Computed values

We ran DFT (r2SCAN) on kesterite-type Cu₂ZnGeTe₄ (uniaxial strain ∥ [100]: -1%) and found that its unit cell dimension c is 12.03 angstrom, its ρ is 5.938 g/cm3, its mean NN distance is 2.577 angstrom, its shortest Te nearest-neighbour distance is 2.552 angstrom, its longest Te–neighbour distance in the first coordination sphere is 2.644 angstrom and its average Poisson strain is 0.356 %. Experimentally, unstrained Cu2ZnGeTe4 (stannite, I-42m) has a density of 6.067 g/cm³ (300 K, X-ray).
We ran DFT (r2SCAN) on tetragonal MoAu₃ (I4/mmm, no. 139) (remark: doubtful) and found that its unit cell dimension c is 7.765 angstrom.